First-principles data

When La6MnTe2 [P-62m] is calculated with r²SCAN+rVV10, the N(EF) with SOC is 0.91 per eV per atom. We ran r2SCAN on WNiRu [P21/m] and found that its formation energy per atom is 0.02 eV/atom. We ran MGGAC on Li2MoO4 [Fd-3m] (remark: doubtful) and found that its reciprocal of the direction-averaged inverse hole effective mass is 1.944 m0. When conduction electrons in BaBiVO5 [P-1] is calculated with r²SCAN + spin-orbit coupling, the maximum S²σ/τ at 300 K is 10 ×10¹⁰ W/(m K² s), the maximum S²σ/τ at 600 K is 14 ×10¹⁰ W/(m K² s) and the maximum S²σ/τ at 900 K is 14 ×10¹⁰ W/(m K² s). When La2Fe5Si4 [Fmmm] is calculated with HSE06, the calculated band gap is 0.00 eV. We ran r2SCAN on the (320) surface plane of ZnHfN2 [Pna21] (remark: may be polar) and found that its specific surface energy is 1.87 J/m2. We ran r2SCAN on Mg2Pt5ZnB2 [P4/mbm] and found that its L* (CIELAB colour) is 79, its a* is 0.00, its b* value is 2 and its C* is 2. We ran PBEsol on GeSi9C2 [Pmm2] (uniaxial strain ∥ [100]: +2.4%) and found that its average DOS within approximately ±0.4 eV of the Fermi level is 0.067 states/eV per atom, its strain-induced change in total energy is 3.919 meV atom⁻¹ and its σ (uniaxial, tension positive) is 3.300 GPa. When Zr2Pd3Au2 [C2/m] is calculated with r2SCAN, the volume is 17.1 Å^3/atom. When rock-salt CrN [Fm-3m] is calculated with r2SCAN, the heat capacity per unit mass at 300 K is 0.552 J/(g K). We ran r²SCAN+rVV10 on I41md NbP(001) on Cmcm KCuO2(010) and found that its minimum distance across the interface d_min is 1.75 Å. When Fr2GaF5 [P4/mmm] is calculated with r2SCAN, the electron eff. mass (ab plane) is 0.47 m0 and the electron effective mass along c is 0.56 m0. We ran r2SCAN on Sr2ScSbO6 [P21/c] and found that its position of the strongest infrared absorption band is 624 1/cm, its IR intensity of the most intense mode is 1084 km/mol, its total infrared absorption intensity is 9037 km/mol and its highest polar LO phonon frequency is 757 1/cm. When CaLaAsTe [P42/mmc] is calculated with r²SCAN+rVV10, the calculated band gap is 0.69 eV. We ran vdW-DF-cx on Sc3Pd2Hg [P4/mmm] and found that its average DOS within approximately ±0.2 eV of the Fermi level is 0.757 states/eV per atom. We ran r2SCAN on LiPbYS3 [C2/m] and found that its calculated smallest same-k valence-to-conduction gap with SOC is 1.93 eV. When Ba2ThI8 [C2/m] is calculated with r²SCAN+rVV10, the modulus of the thorium nuclear quadrupole coupling e²Qq/h is 1215 MHz and the highest NQR transition frequency for Th is 364 MHz. When YNi4In [F-43m] is calculated with r2SCAN, the spectral reflectance R(λ) at 450 nm is 45 %, the spectral reflectance R(λ) at 550 nm is 49 %, the spectral reflectance R(λ) at 633 nm is 57 % and the spectral reflectance R(λ) at 650 nm is 61 %. When TmMgGa [P-62m] is calculated with r2SCAN, the bare plasma frequency ωpl is 1.83 eV, the r.m.s. Fermi speed is 5.15 ×10⁵ m/s, the figure of merit ρ0λ is 78.3 ×10⁻¹⁶ Ω m², the lowest plasma frequency ωp is 1.50 eV, the maximum plasma frequency is 2.36 eV and the resistivity–mean free path product along the best axis is 49.3 ×10⁻¹⁶ Ω m². We ran r²SCAN+rVV10 on NbHTe2 [R3m] and found that its ΔE_hull is 0.0 meV atom⁻¹, its cohesion energy is 4.09 eV/atom, its ρ is 7.04 g/cm3 and its ΔHf (incl. SOC) is -0.551 eV/atom. When AgAuCl4 (silver tetrachloroaurate) [C2/c] is calculated with HSE06, the calculated direct band gap is 1.72 eV. When TlSrCeCl6 [P-31c] is calculated with r²SCAN+U, the volume is 35.2 Å^3/atom. When ScPuF6 [Fm-3m] is calculated with r²SCAN shifted to the HSE06 gap, the long-wavelength refractive index is 1.41, the high-frequency dielectric constant ε∞ is 2.00, the refractive index at 589 nm is 1.42, the Abbe coefficient is 65, the E_onset (direct absorption, α = 1/μm) is 4.31 eV and the calculated absorption onset energy minus bandgap is 0.31 eV. When a cubic LaS(100)/cubic TiW(100) [bcc (100)] junction is calculated with r²SCAN+rVV10, the work per unit area to separate the interface into two free surfaces is 1.73 J/m2, the minimum distance across the interface d_min is 2.50 Å and the work function of LaS minus that of TiW is -1.75 eV. When Sn2Se3 (tin sesquiselenide) [R-3c] is calculated with r²SCAN+rVV10, the Sn–Se nearest-neighbor distance is 2.77 Å. We ran r2SCAN on GaTaO4 (gallium orthotantalate) [Cmmm] (uniaxial strain ∥ [100]: +2%) and found that its largest Ta–ligand distance in the first coordination shell is 2.000 Å and its mean transverse normal strain is -0.218 %. When Hf2VAl3 [R-3m] is calculated with r2SCAN, the N(EF) with SOC is 0.28 per eV per atom and the E_coh with spin-orbit coupling is 5.06 eV/atom. We ran r2SCAN on Ca3CuIn3Si2 [P-62m] and found that its electron occupation of the 3d subshell per copper atom is 9.7, its EF-referenced center of mass of the occupied Cu 3d partial DOS is -3.17 eV, its electron occupation of the 5s subshell per indium atom is 1.3, its EF-referenced center of mass of the occupied In 5s partial DOS is -5.86 eV, its electron occupation of the 5p subshell per indium atom is 2.5 and its EF-referenced center of mass of the occupied In 5p partial DOS is -3.04 eV. We ran r²SCAN+rVV10 on La3ScTe4 [Cmmm] and found that its stiffness matrix element C44 is 9.9 GPa, its stiffness matrix element C55 is 70.1 GPa and its stiffness matrix element C66 is 8.6 GPa. We ran r2SCAN on Ni2Pt4Cu3 [C2/m] and found that its electron occupation of the 3d subshell per nickel atom is 8.7, its EF-referenced center of mass of the occupied Ni 3d partial DOS is -2.08 eV, its electron occupation of the 5d subshell per platinum atom is 9.1, its EF-referenced center of mass of the occupied Pt 5d partial DOS is -3.47 eV, its electron occupation of the 3d subshell per copper atom is 9.7 and its EF-referenced center of mass of the occupied Cu 3d partial DOS is -2.58 eV. When CaRu2Ge2 [I4/mmm] is calculated with optB88-vdW, the average DOS within approximately ±0.2 eV of the Fermi level is 0.464 states/eV per atom. When Ba2Y2Sc6In4O3 [I4/mmm] is calculated with r2SCAN, the bulk modulus K is 52 GPa.